DFT results

formula, space group, theory, result
Co3Ge2Te2, R-3m, PBEsol, "cell volume (hexagonal axes, Z = 3) 339.6 Å³"
PdSe2, Pa-3, r²SCAN+SOC, volume of the unit cell 242.7 Å³; number of atoms in the cell 12
AlIn3Pt2, No. 122, PBEsol, conventional cell volume 490.3 Å³; number of formula units Z 4
rutile (O2Ti), -, PBEsol, volume of the conventional unit cell 62.17 Å³; number of atoms in the cell 6; volume per atom 10.36 Å³